When Hf2TaNbC4 (P2/m, #10) is calculated with r²SCAN, the mean Bader basin volume (Hf) is 10.9 Å³, the mean Bader basin volume (Ta) is 11.0 Å³, the mean Bader basin volume (Nb) is 11.0 Å³ and the mean Bader basin volume (C) is 12.6 Å³.

We ran r²SCAN+rVV10 on NaMg2AlTe4 (Pmn21) and found that its mean Bader basin volume (Na) is 10.9 Å³, its mean Bader basin volume (Mg) is 7.7 Å³, its mean Bader basin volume (Al) is 8.1 Å³ and its mean Bader basin volume (Te) is 58.7 Å³.

We ran r²SCAN on LiPt3B (P-62m, #189) and found that its mean Bader basin volume (Li) is 3.6 Å³, its mean Bader basin volume (Pt) is 19.8 Å³ and its mean Bader basin volume (B) is 5.8 Å³.

When Sr2ScInTe5 (Cmc21) is calculated with r²SCAN+rVV10, the mean Bader basin volume (Sr) is 20.9 Å³, the mean Bader basin volume (Sc) is 12.3 Å³, the mean Bader basin volume (In) is 22.3 Å³ and the mean Bader basin volume (Te) is 44.0 Å³.

When TaSe2 (P6_3mc, #186) is calculated with r²SCAN+rVV10, the mean Bader basin volume (Ta) is 13.4 Å³ and the mean Bader basin volume (Se) is 26.8 Å³.

When CuC2O4·3H2O (Pcca, #54) is calculated with r²SCAN+U+rVV10, the mean Bader basin volume (Cu) is 9.4 Å³, the mean Bader basin volume (H) is 1.7 Å³, the mean Bader basin volume (C) is 4.4 Å³ and the mean Bader basin volume (O) is 16.2 Å³.

We ran r²SCAN+rVV10 on damaraite (Pb3O2(OH)Cl) and found that its mean Bader basin volume (Pb) is 24.6 Å³, its mean Bader basin volume (O) is 14.3 Å³, its mean Bader basin volume (H) is 2.4 Å³ and its mean Bader basin volume (Cl) is 30.8 Å³.

When Nd3AgSiSe7 (P6_3, #173) is calculated with r²SCAN+rVV10, the mean Bader basin volume (Ag) is 19.0 Å³, the mean Bader basin volume (Nd) is 19.7 Å³, the mean Bader basin volume (Si) is 7.8 Å³ and the mean Bader basin volume (Se) is 30.1 Å³.

We ran r²SCAN+U on Rb2Pu3TiO12 (R-3, #148) and found that its mean Bader basin volume (Rb) is 30.4 Å³, its mean Bader basin volume (Pu) is 14.2 Å³, its mean Bader basin volume (Ti) is 6.8 Å³ and its mean Bader basin volume (O) is 16.2 Å³.

When Hf2MoRu (P4/mmm, #123) is calculated with r²SCAN, the mean Bader basin volume (Hf) is 13.8 Å³, the mean Bader basin volume (Mo) is 21.0 Å³ and the mean Bader basin volume (Ru) is 21.3 Å³.

When La2Y4Sb3N2 (I4/mmm) is calculated with r²SCAN+rVV10, the mean Bader basin volume (La) is 25.0 Å³, the mean Bader basin volume (Y) is 16.1 Å³, the mean Bader basin volume (Sb) is 43.8 Å³ and the mean Bader basin volume (N) is 17.3 Å³.

When LaRh3 (R-3m, #166) is calculated with r²SCAN, the mean Bader basin volume (La) is 19.7 Å³ and the mean Bader basin volume (Rh) is 17.5 Å³.

We ran r²SCAN on Sc2Fe (C2/m, #12) and found that its mean Bader basin volume (Sc) is 16.1 Å³ and its mean Bader basin volume (Fe) is 28.4 Å³.

When KGdMo2O8 (P-1) is calculated with r²SCAN, the mean Bader basin volume (K) is 19.0 Å³, the mean Bader basin volume (Gd) is 14.1 Å³, the mean Bader basin volume (Mo) is 10.0 Å³ and the mean Bader basin volume (O) is 15.0 Å³.

We ran r²SCAN+rVV10 on Ge5Te6 (R-3m) and found that its mean Bader basin volume (Ge) is 19.6 Å³ and its mean Bader basin volume (Te) is 33.2 Å³.

We ran r²SCAN on BaCo10As6 (Pnma) and found that its mean Bader basin volume (Ba) is 24.6 Å³, its mean Bader basin volume (Co) is 11.6 Å³ and its mean Bader basin volume (As) is 18.1 Å³.